Task: estimate the r2SCAN result for Ca8AuSn2 in No. 12.
Answer: nearest neighbours (Ca–Au) 3.07 Å and nearest neighbours (Ca–Sn) 3.19 Å

Q: What does r²SCAN+U give for La3NiAl2O9 in No. 150?
A: The nearest neighbours (Al–O) is 1.90 Å, the nearest neighbours (Ni–O) is 1.94 Å and the nearest neighbours (La–O) is 2.47 Å.

Q: What does r2SCAN give for Y2Ta3Si4 in P21/c?
A: The nearest neighbours (Si–Si) is 2.47 Å, the nearest neighbours (Ta–Si) is 2.57 Å and the nearest neighbours (Y–Si) is 2.82 Å.

Task: estimate the r2SCAN result for Sr2CaMoO6 in C2/m.
Answer: nearest neighbours (Mo–O) 1.92 Å, nearest neighbours (Ca–O) 2.27 Å and nearest neighbours (Sr–O) 2.50 Å

Task: estimate the r2SCAN result for tetragonal strontium bismuth tantalate.
Answer: nearest neighbours (Ta–O) 1.88 Å, nearest neighbours (Bi–O) 2.30 Å and nearest neighbours (Sr–O) 2.73 Å

Task: estimate the r²SCAN+rVV10 result for CsSrBrCl2 in P4/mmm.
Answer: nearest neighbours (Sr–Cl) 2.81 Å, nearest neighbours (Sr–Br) 2.97 Å and nearest neighbours (Cs–Br) 3.97 Å

Q: What does r²SCAN+U+rVV10 give for NaWCl6 in No. 15?
A: The nearest neighbours (W–Cl) is 2.30 Å and the nearest neighbours (Na–Cl) is 2.93 Å.

Task: estimate the r2SCAN result for MgInAlO4 in No. 91.
Answer: nearest neighbours (Al–O) 1.80 Å, nearest neighbours (Mg–O) 2.06 Å and nearest neighbours (In–O) 2.13 Å

Task: estimate the r2SCAN result for CaAg4F7 in No. 2.
Answer: nearest neighbours (Ag–F) 2.18 Å and nearest neighbours (Ca–F) 2.18 Å

Task: estimate the r2SCAN result for Ca3Si in No. 62.
Answer: nearest neighbours (Ca–Si) 2.98 Å

Q: What does r2SCAN give for Pd5InSn in No. 123?
A: The nearest neighbours (Pd–Sn) is 2.66 Å, the nearest neighbours (Pd–In) is 2.82 Å and the nearest neighbours (Pd–Pd) is 2.82 Å.

Q: What does r²SCAN+U give for Cr2ZrTaO8 in No. 65?
A: The nearest neighbours (Cr–O) is 1.96 Å, the nearest neighbours (Ta–O) is 1.97 Å and the nearest neighbours (Zr–O) is 2.07 Å.

Q: What does r²SCAN+rVV10 give for Rb4Ce3InSe8 in No. 166?
A: The nearest neighbours (In–Se) is 2.87 Å, the nearest neighbours (Ce–Se) is 2.97 Å and the nearest neighbours (Rb–Se) is 3.41 Å.

Task: estimate the r2SCAN result for SrPd4In2Ga in No. 166.
Answer: nearest neighbours (Pd–Ga) 2.46 Å, nearest neighbours (Pd–In) 2.64 Å and nearest neighbours (Sr–Pd) 3.33 Å

Task: estimate the r2SCAN result for YPt2Ga3 in No. 12.
Answer: nearest neighbours (Pt–Ga) 2.45 Å, nearest neighbours (Ga–Ga) 2.51 Å, nearest neighbours (Y–Pt) 3.04 Å and nearest neighbours (Y–Ga) 3.09 Å

Task: estimate the r2SCAN result for La6PdIn2 in No. 189.
Answer: nearest neighbours (La–Pd) 3.00 Å and nearest neighbours (La–In) 3.43 Å

Q: What does r2SCAN give for Sr2RhAu in No. 38?
A: The nearest neighbours (Rh–Au) is 2.71 Å, the nearest neighbours (Sr–Rh) is 3.19 Å and the nearest neighbours (Sr–Au) is 3.20 Å.

Task: estimate the r2SCAN result for LiTlZnS2 in No. 119.
Answer: nearest neighbours (Li–S) 2.38 Å, nearest neighbours (Zn–S) 2.38 Å and nearest neighbours (Tl–S) 3.43 Å

Q: What does r2SCAN give for ScMnPt2 in No. 123?
A: The nearest neighbours (Mn–Pt) is 2.78 Å and the nearest neighbours (Sc–Pt) is 2.78 Å.

Q: What does r2SCAN give for Hf5MnRh4 in P4/mmm?
A: The nearest neighbours (Hf–Mn) is 2.76 Å and the nearest neighbours (Hf–Rh) is 2.78 Å.

Task: estimate the r²SCAN+rVV10 result for RbKMg2As2 in No. 99.
Answer: nearest neighbours (Mg–As) 2.71 Å, nearest neighbours (K–As) 3.48 Å and nearest neighbours (Rb–As) 3.52 Å

Task: estimate the r²SCAN+rVV10 result for La3Bi2S in No. 164.
Answer: nearest neighbours (La–S) 3.05 Å and nearest neighbours (La–Bi) 3.26 Å

Q: What does r2SCAN give for Zr5TiIr6 in No. 12?
A: The nearest neighbours (Ti–Ir) is 2.65 Å and the nearest neighbours (Zr–Ir) is 2.69 Å.

Q: What does r2SCAN give for Ti2V4Ga3N3 in No. 15?
A: The nearest neighbours (V–N) is 2.01 Å, the nearest neighbours (Ti–N) is 2.05 Å and the nearest neighbours (V–Ga) is 2.70 Å.

Q: What does r2SCAN give for MgTaN2 in No. 141?
A: The nearest neighbours (Mg–N) is 2.14 Å and the nearest neighbours (Ta–N) is 2.14 Å.

Task: estimate the r²SCAN+U result for iron phosphate (FePO4) in No. 20.
Answer: nearest neighbours (P–O) 1.53 Å and nearest neighbours (Fe–O) 1.87 Å

Task: estimate the r²SCAN+rVV10 result for InGaBi in No. 11.
Answer: nearest neighbours (Ga–Ga) 2.74 Å, nearest neighbours (In–Ga) 2.83 Å and nearest neighbours (Ga–Bi) 2.89 Å

Q: What does r²SCAN+rVV10 give for ZrSe2Br2 in No. 12?
A: The nearest neighbours (Se–Se) is 2.33 Å and the nearest neighbours (Zr–Br) is 2.71 Å.

Task: estimate the r²SCAN+rVV10 result for Y3Bi in No. 86.
Answer: nearest neighbours (Y–Bi) 3.18 Å

Task: estimate the r2SCAN result for ScCoIn in No. 63.
Answer: nearest neighbours (Sc–Co) 2.65 Å and nearest neighbours (Co–In) 2.66 Å

Task: estimate the r²SCAN+U+rVV10 result for FeThCl6 in C2/c.
Answer: nearest neighbours (Fe–Cl) 2.49 Å and nearest neighbours (Th–Cl) 2.68 Å

Q: What does r2SCAN give for SrCaRhP in No. 38?
A: The nearest neighbours (Rh–P) is 2.36 Å, the nearest neighbours (Ca–P) is 2.86 Å and the nearest neighbours (Sr–Rh) is 2.93 Å.